SevenNet-l3i5 (machine-learned potential) run on IrNi4 intermetallic (space group I4/m, #87) finished: bulk modulus = 283 GPa